Computed values

Crystal; Symmetry; Functional; Remark; Result
MgSiAsP; I2₁2₁2₁, No. 24; PBEsol; -; "conventional cell volume (16 atoms) 351.7 Å³; volume per atom 21.98 Å³"
Nb₁₂MnIr₃; Fm3̄, No. 202; r2SCAN; -; cell volume (Z = 4) 1091 Å³
NaScTe2; R-3m; HSE06; -; unit-cell volume (hexagonal axes, Z = 3) 346.7 Å³
Sr₅Ni₂Se₃; Cmmm, No. 65; r2SCAN; -; "unit cell volume 601.0 Å³; number of atoms in the cell 20"
CsRbTiCl₆; F4̄3m, No. 216; SevenNet-l3i5 (machine-learned potential); -; "cell volume 1133 Å³; number of formula units Z 4"
BeCd₃Zn₃Se₇; R3m, No. 160; PET-OMAD-S (machine-learned potential); -; "volume of the unit cell (hexagonal axes, Z = 3) 1006 Å³; volume per atom 23.96 Å³"
rhombohedral CrCl₃; R3̄, No. 148; r²SCAN+rVV10; -; "volume of the conventional unit cell (hexagonal axes) 526.5 Å³; number of atoms in the cell 24; volume per atom 21.94 Å³"
NbMo3O8; Cmmm; PBEsol; -; volume of the unit cell (24 atoms) 265.7 Å³
Hg4PoTe3; Pm-3m; OFR2; -; "conventional cell volume 223.6 Å³; number of formula units Z 1"
InGaNBi; Pmn2₁, No. 31; optPBE-vdW; -; unit-cell volume (8 atoms) 187.1 Å³
HfWSi₄; Amm2, No. 38; MACE-MPA-0 (machine-learned potential); -; "conventional cell volume (12 atoms) 180.6 Å³; volume per atom 15.05 Å³"
TlLuF₆; P6̄, No. 174; r2SCAN; -; "unit cell volume 102.8 Å³; number of atoms in the cell 8"
CoPb2; C2/m; HSE06; doubtful: it relaxed to a cell whose proportions differ from the given one's by over 8%; cell volume (Z = 4) 292.2 Å³
MgIn₂GeN₄; I4̄2m, No. 121; PBEsol; -; "unit cell volume 217.0 Å³; number of formula units Z 2"
PtNiSi₂; Pmn2₁, No. 31; PBE; -; unit cell volume (8 atoms) 111.1 Å³
Ba₂RuNbO₆; P4/mmm, No. 123; SevenNet-l3i5 (machine-learned potential); -; unit cell volume (Z = 1) 138.8 Å³
ZnSiAs₂; Ama2, No. 40; SevenNet-l3i5 (machine-learned potential); -; unit-cell volume (Z = 8) 719.7 Å³
TaNbAsP; Imm2; PBEsol; -; "volume of the conventional unit cell 130.6 Å³; number of formula units Z 2"
V₅Fe₁₀Ga₄Si; I4/m, No. 87; r2SCAN; -; "volume of the conventional unit cell (Z = 2) 476.8 Å³; volume per atom 11.92 Å³"
PtMoS₂Te₂; P6̄m2, No. 187; PBE+D3(BJ); -; "conventional cell volume 124.3 Å³; number of formula units Z 1"
SnMgO₂; P4mm, No. 99; rev-vdW-DF2; -; conventional cell volume (4 atoms) 71.82 Å³
La₂NiCuGe₂; P6̄m2, No. 187; PBEsol; -; cell volume (Z = 1) 125.8 Å³
Mg₂InNbO₆; R3, No. 146; HISS; -; unit-cell volume (hexagonal axes, 30 atoms) 330.5 Å³
TiSn₂Te₆; P3̄1m, No. 162; LDA; doubtful: it relaxed to a cell whose proportions differ from the given one's by over 8%; "unit-cell volume (Z = 1) 262.0 Å³; volume per atom 29.11 Å³"